Computed values

formula, symmetry, theory, remark, result
InGaAs2, P3m1, PET-MAD-S 1.6 (machine-learned potential), -, unit cell volume 307.7 Å³; number of formula units Z 3
cubic strontium fluoride, -, PET-MAD-S 1.6 (machine-learned potential), -, unit cell volume (12 atoms) 194.5 Å³; volume per atom 16.21 Å³
ScAl2BO2, P-3m1, DFT (r2SCAN), -, unit cell volume (6 atoms) 72.48 Å³
Ca2CrHf4V2Si3O24, C2, DFT (r2SCAN), -, unit cell volume (72 atoms) 1082 Å³
CdZnGa4O8, F-43m, MACE-MPA-0+D3(BJ) (machine-learned potential), -, unit cell volume 623.8 Å³; number of formula units Z 4
NaCrSnS4, Pm, DFT (r2SCAN), -, unit cell volume (Z = 1) 154.9 Å³
Sc5ZrN4, P2/m, r2SCAN+rVV10, -, unit cell volume 141.6 Å³; number of formula units Z 1
ZrTaCu2, P4mm, EAM (force field), -, unit cell volume (Z = 3) 184.2 Å³
K2Ga3, I4/mmm, HISS+SOC, -, unit cell volume 555.1 Å³; number of atoms in the cell 20
silver(III) oxide, Fdd2, DFT (PBEsol), -, unit cell volume 493.1 Å³; number of atoms in the cell 40
MgCdSn2P4, I-4, r2SCAN+rVV10, -, unit cell volume 400.0 Å³; number of formula units Z 2; volume per atom 25.00 Å³
LaPtBiO6, P312, DFT (PBEsol), -, unit cell volume 130.4 Å³; number of atoms in the cell 9
Sr2MnSeO6, I4/m, PET-OMat-S (machine-learned potential), not the ground state, unit cell volume 250.0 Å³; number of atoms in the cell 20
Cd5Sn3Se8, R-3m, DFT (PBEsol), -, "unit cell volume (hexagonal axes, Z = 3) 1141 Å³; volume per atom 23.77 Å³"
La3SnC, Pnma, DFT (r2SCAN), -, unit cell volume (Z = 4) 566.8 Å³
HfBi3, Cmcm, hybrid DFT (HSE06), -, unit cell volume (16 atoms) 443.2 Å³; volume per atom 27.70 Å³
Nb4Zn3, P6/mmm, DFT (LDA), -, unit cell volume 107.1 Å³; number of atoms in the cell 7
rutile germanium dioxide, P42/mnm, DFT (PBE), -, unit cell volume (6 atoms) 58.52 Å³; volume per atom 9.754 Å³
Li4GeS2O2, Cmcm, vdW-DF, -, unit cell volume (Z = 4) 545.0 Å³; volume per atom 15.14 Å³
SrAuAl3, I4mm, DFT (r2SCAN), -, unit cell volume (10 atoms) 214.0 Å³; volume per atom 21.40 Å³
calcium pyrovanadate, C2/m, PET-MAD-S 1.6+D3(BJ) (machine-learned potential), -, unit cell volume (Z = 2) 319.9 Å³
Cu2InGaO4, P-3m1, SevenNet-l3i5 (machine-learned potential), -, unit cell volume (8 atoms) 101.9 Å³
LiSc2O3, Immm, DFT (r2SCAN), -, unit cell volume (Z = 2) 123.1 Å³; volume per atom 10.26 Å³
CsKTl2Pb2, P4mm, DFT (PBEsol), -, unit cell volume 229.8 Å³; number of formula units Z 1